First-principles data

compound	space group	theory	result
K2SrCu(NO2)6	Fmmm, no. 69	hybrid DFT (HSE06)	size of the largest magnetic moment inside any copper atomic sphere 0.67 μ_B
GdCoTeO6	P-31c, no. 163	hybrid DFT (HSE06)	size of the largest magnetic moment inside any gadolinium atomic sphere 6.89 μ_B
C14H12CuN2O8S2	P-1, no. 2	hybrid DFT (HSE06)	size of the largest magnetic moment inside any copper atomic sphere 0.77 μ_B
manganese tin fluoride MnSnF6	P312, no. 149	hybrid DFT (HSE06)	size of the largest magnetic moment inside any manganese atomic sphere 4.30 μ_B
Ni4(PO4)3	I-42d, no. 122	hybrid DFT (HSE06)	size of the largest magnetic moment inside any nickel atomic sphere 1.72 μ_B
SrNbSi2O7	C2, no. 5	hybrid DFT (HSE06)	size of the largest magnetic moment inside any niobium atomic sphere 0.47 μ_B
thallium uranium bromide TlUBr5	C2/c, no. 15	hybrid DFT (HSE06)	size of the largest magnetic moment inside any uranium atomic sphere 1.94 μ_B
chromium tungsten molybdenum oxide CrWMoO6	P-31c, no. 163	hybrid DFT (HSE06)	size of the largest magnetic moment inside any chromium atomic sphere 2.48 μ_B; size of the largest magnetic moment inside any molybdenum atomic sphere 1.76 μ_B